We ran PBEsol on cubic SnSiC₄N₈ [P-43m] and found that its cell volume V is 340.9 Å³, its number of atoms in the cell is 14 and its volume per atom is 24.35 Å³.